Calculated properties

crystal & space group & case & theory & remark & formation energy with Fermi level in mid gap [eV] \\
\hline
MgAg$_{2}$GeS$_{4}$ & I-4, No. 82 & V$_\text{Ag}$, Wyckoff 2c, x = 0, y = 0.5, z = 0.25, in the chemical potential limit that most favors the defect & r2SCAN with HSE06 band edges & further charges may be stable & 0.38 \\
BeZnGe$_{2}$N$_{4}$ & I-4, No. 82 & C$_\text{N}$, in equilibrium with the host's decomposition products & r2SCAN with HSE06 band edges & further charges may be stable & 2.48 \\
K2TeO3 & P-3 & Ba on K's site, site 1a at 0 0 0, in the growth that favours it most & r2SCAN with HSE06 band edges & further charges may be stable & 0.08 \\
1T-SnSe$_{2}$ & - & Al$_\text{Sn}$, defect formation energy minimized over growth conditions & r2SCAN+rVV10 with HSE06 band edges & - & 0.63 \\